rhombohedral LaKTe2 (No. 166) by r²SCAN+rVV10 shifted to the HSE06 gap => long-wavelength refractive index 2.43, ε_inf 5.91, refractive index at 589 nm 2.71, long-wavelength birefringence 0.156, birefringence Δn at 589 nm 0.253, energy at which direct absorption first reaches 1 per micrometre 2.81 eV
trigonal SnInSe3 (No. 162) by r²SCAN+rVV10 shifted to the HSE06 gap => long-wavelength refractive index 3.04, ε_inf 9.24, refractive index at 589 nm 3.79, long-wavelength birefringence 0.415, birefringence Δn at 589 nm 0.642, energy at which direct absorption first reaches 1 per micrometre 1.50 eV
rhombohedral Ra3SeO6 (No. 148) by r²SCAN shifted to the HSE06 gap => long-wavelength refractive index 1.96, ε_inf 3.84, refractive index at 589 nm 1.99, long-wavelength birefringence 0.003, birefringence Δn at 589 nm 0.004, Abbe number 42
monoclinic C4H12Cl4S2Sn (No. 14) by r²SCAN+rVV10 shifted to the HSE06 gap => long-wavelength refractive index 1.78, ε_inf 3.18, refractive index at 589 nm 1.82, long-wavelength birefringence 0.052, birefringence Δn at 589 nm 0.064, Abbe number 28
triclinic C15H14N4O6 (No. 2) by r²SCAN+rVV10 shifted to the HSE06 gap => long-wavelength refractive index 2.03, ε_inf 4.12, refractive index at 589 nm 2.52, long-wavelength birefringence 0.911, birefringence Δn at 589 nm 1.608, energy at which direct absorption first reaches 1 per micrometre 2.24 eV
Cs2Zn3NpF12 (R-3m) by r²SCAN shifted to the HSE06 gap => long-wavelength refractive index 1.48, ε_inf 2.18, refractive index at 589 nm 1.48, long-wavelength birefringence 0.015, birefringence Δn at 589 nm 0.016, Abbe number 83
monoclinic EuHfP2O8 (No. 12) by r²SCAN shifted to the HSE06 gap => long-wavelength refractive index 1.69, ε_inf 2.85, refractive index at 589 nm 1.72, long-wavelength birefringence 0.072, birefringence Δn at 589 nm 0.098, Abbe number 25
triclinic C7H5BrN2S (No. 2) by r²SCAN+rVV10 shifted to the HSE06 gap => long-wavelength refractive index 1.81, ε_inf 3.29, refractive index at 589 nm 1.86, long-wavelength birefringence 0.317, birefringence Δn at 589 nm 0.352, Abbe number 27